DFT results

r2SCAN shifted to the HSE06 gap gives NaC2N3 (space group P21/c, monoclinic) a refractive index n (λ → ∞) of 1.81, a clamped-ion dielectric permittivity ε(∞) of 3.28, an index of refraction at 589 nm of 1.86, a birefringence Δn at long wavelengths of 0.410, a birefringence at 589 nm of 0.455 and an Abbe number Vd of 21. Experimentally, it has a refractive index of 1.489 (single crystal, at 589 nm, middle principal value).
PBEsol predicts that Nb3Co2Ge4 (space group C2/m, monoclinic) has a ΔHf of -0.30 eV/atom.
r2SCAN gives the (001) surface of BaN2 (space group C2/c) (ending in half a plane of N over half a plane of N and Ba) a work function Φ of 2.82 eV.
the study of adsorption in HSE06 (starting from r2SCAN's structures) gives a (100) slab of cubic NiO a HSE06 ΔE_ads(H) of 1.07 eV.
r2SCAN predicts that Pd3Sr4Ge (space group Pmm2, orthorhombic) has a Vzz at the Ge nucleus of 2.18 ×10²¹ V/m², a η of the EFG at Ge of 0.89, an absolute value of the nuclear quadrupole coupling constant of germanium of 10.3 MHz and a highest-frequency Ge NQR line of 1.60 MHz.
r2SCAN+rVV10 predicts that a (132) slab of Hg2MgSe3 (space group Imm2, orthorhombic) (terminated by Hg2MgSe3 over Hg2MgSe3, from the bulk band edges) has an E_vac − E_VBM of 5.78 eV.
r2SCAN predicts that SnNi2 (space group P4/nmm, tetragonal) has a ΔHf of -0.09 eV/atom.
r2SCAN with HSE06 band edges predicts that the point defect V_{Ge} in MgGeN2 (space group Cm, monoclinic) (2a (0.75, 0, 0.27)) (remark: further charges may be stable) has an emission FWHM at 300 K for hole capture in charge state -1 of 0.61 eV.
optB86b-vdW gives InCu2Ni (space group P4/mmm, tetragonal) a ΔHf of -0.02 eV/atom.
PBEsol+SOC gives Cu2Co2MoTa3 (space group P4mm, tetragonal) a magnetic moment of 0.20 Bohr magnetons per atom.
DD-r2SCANH with spin-orbit coupling predicts that Mg15Te4Se11 (space group P-3m1, trigonal) has a bandgap difference (lowest direct − fundamental, DD-r2SCANH) of 1.01 eV.
PBEsol predicts that SnCsH (space group P21/m, monoclinic) has a lowest zone-center optical phonon frequency (negative if imaginary) of 48.27 cm-1.
HSE06 with spin–orbit coupling predicts that valence-band holes in Sn2Ru3Nb2 (space group R3m, rhombohedral) has a maximum power factor divided by relaxation time at 300 K of 16 ×10¹⁰ W/(m K² s), a maximum power factor divided by relaxation time at 600 K of 37 ×10¹⁰ W/(m K² s) and a maximum power factor divided by relaxation time at 900 K of 59 ×10¹⁰ W/(m K² s).
r2SCAN+rVV10 predicts that Eu3As2S8 (space group R-3c, rhombohedral) (remark: without LO-TO splitting) has an ω_max(Γ) of 408 cm-1.
HSE06 gives amorphous As29Ge10Se61 (remark: a learned potential made the glass) a calculated band gap excluding tail states of 2.286 eV.
r2SCAN+D4 gives Al2BiLaO6 (space group R3, rhombohedral) a static εr of 53.5.